{"compound": "rhombohedral Pd2NiSn4", "space_group": "R-3m, no. 166", "system": "(10-11) surface plane, 3.6 Å thick film", "method": "HSE", "calculated band gap E_g [eV]": 0.00}
{"compound": "glassy Si0.66B0.34O0.579N0.834", "method": "r²SCAN+rVV10", "remark": "a learned potential made the glass", "harmonic heat capacity at 100 K [J g⁻¹ K⁻¹]": 0.200, "harmonic heat capacity at 150 K [J g⁻¹ K⁻¹]": 0.355, "harmonic heat capacity at 200 K [J g⁻¹ K⁻¹]": 0.499, "harmonic heat capacity at 250 K [J g⁻¹ K⁻¹]": 0.628, "harmonic heat capacity at 300 K [J g⁻¹ K⁻¹]": 0.740, "harmonic heat capacity at 400 K [J g⁻¹ K⁻¹]": 0.915}
{"compound": "monoclinic Ca2(CN2)I2", "space_group": "C2/m, no. 12", "method": "r²SCAN+rVV10", "ΔH_f [eV atom⁻¹]": -1.38}
{"compound": "monoclinic TiRuPt", "space_group": "Cm, no. 8", "method": "r²SCAN", "total DOS at the Fermi energy calculated with SOC [per eV per atom]": 0.57, "cohesive energy per atom with spin-orbit coupling (SOC) [eV atom⁻¹]": 6.02}